Simulation summary

Crystal & Symmetry & Theory & Average partial charge on lithium by Bader partitioning [e] & Average partial charge on calcium by Bader partitioning [e] & Average partial charge on antimony by Bader partitioning [e] & Average partial charge on hydrogen by Bader partitioning [e] \\
\hline
LiCa3Sb2H & Pnma, No. 62 & r2SCAN & 0.84 & 1.42 & -2.14 & -0.82 \\